At the LDA level, Hf3SnSe8 (P-3m1) shows a cell volume V (12 atoms) of 286.8 Å³.
At the PBEsol level, body-centered cubic niobium shows a cell volume V (2 atoms) of 34.85 Å³.